First-principles data

TlIrIO6 (P312) by r2SCAN -> total spin moment 0.00 μB/formula unit
La5Si3Br (P63/mcm) by r²SCAN+rVV10 -> total spin moment 1.94 μB/formula unit
full-Heusler Fe2TiGe (Fm-3m) by r2SCAN -> total spin moment 0.00 μB/formula unit
Li3NbO4 (P21/m) by r²SCAN+rVV10 -> total spin moment 0.00 μB/formula unit
Ti3Cu2O (P4132) by r2SCAN (remark: the magnetic order is undecided) -> total spin moment 0.00 μB/formula unit
FeRu(BO3)2 (R-3) by r²SCAN+U -> total spin moment 4.0 μB/formula unit
SrCu3Sn4O12 (Im-3) by PBEsol+SOC -> total spin moment 2.99 μB/formula unit
BaAl2ON2 (Pca21) by r²SCAN+rVV10 -> total spin moment 0.00 μB/formula unit